Computed values

compound & space group & case & functional & Sommerfeld coefficient [mJ/(mol K²)] \\
\hline
Ni3P2 & P-4m2 & on the lattice of Rh3P2 & PBEsol+DMFT & 10.840 \\